DFT results

compound  symmetry  method  remark  result
BeSnAsP  Cc  r2SCAN meta-GGA  signs depend on the cell's orientation  piezoelectric coefficient e31 -0.06 C/m²; piezoelectric coefficient e32 0.05 C/m²; piezoelectric coefficient e33 0.00 C/m²; piezoelectric coefficient e35 -0.01 C/m²
NiMnO2(OH)  Cmc21  r²SCAN+U and HSE06  signs depend on the cell's orientation  piezoelectric coefficient e15 0.04 C/m²; piezoelectric coefficient e24 0.06 C/m²; piezoelectric coefficient e31 0.06 C/m²; piezoelectric coefficient e32 0.24 C/m²; piezoelectric coefficient e33 -0.45 C/m²
Ag₂MgGeS₄  I4̄  r2SCAN meta-GGA  signs depend on the cell's orientation  piezoelectric coefficient e14 0.37 C/m²; piezoelectric coefficient e15 -0.07 C/m²; piezoelectric coefficient e31 -0.05 C/m²; piezoelectric coefficient e36 0.18 C/m²
ordered Hf₀.₇₅Zr₀.₂₅O₂  P1  r2SCAN meta-GGA  signs depend on the cell's orientation  piezoelectric coefficient e21 -1.55 C/m²; piezoelectric coefficient e22 -1.32 C/m²; piezoelectric coefficient e23 -1.83 C/m²; piezoelectric coefficient e24 0.04 C/m²; piezoelectric coefficient e25 0.04 C/m²; piezoelectric coefficient e26 0.17 C/m²
strontium hexaaluminate  P6₃mc  r2SCAN meta-GGA  signs depend on the cell's orientation  piezoelectric coefficient e15 -0.04 C/m²; piezoelectric coefficient e31 -0.04 C/m²; piezoelectric coefficient e33 1.07 C/m²
yttrium oxytungstate  P2₁2₁2₁  r2SCAN meta-GGA  signs depend on the cell's orientation  piezoelectric coefficient e14 0.18 C/m²; piezoelectric coefficient e25 0.68 C/m²; piezoelectric coefficient e36 -0.10 C/m²
10H-SiC  P3m1  r2SCAN meta-GGA  signs depend on the cell's orientation  piezoelectric coefficient e15 0.02 C/m²; piezoelectric coefficient e22 0.00 C/m²; piezoelectric coefficient e31 -0.02 C/m²; piezoelectric coefficient e33 0.07 C/m²
NbP₂S₈  P4̄n2  r2SCAN meta-GGA  signs depend on the cell's orientation  piezoelectric coefficient e15 -0.01 C/m²; piezoelectric coefficient e31 -0.05 C/m²
Sn2SeS  Pmn21  r²SCAN+rVV10 and r²SCAN  signs depend on the cell's orientation  piezoelectric coefficient e15 -0.30 C/m²; piezoelectric coefficient e24 -0.02 C/m²; piezoelectric coefficient e31 -0.12 C/m²; piezoelectric coefficient e32 0.22 C/m²; piezoelectric coefficient e33 -0.28 C/m²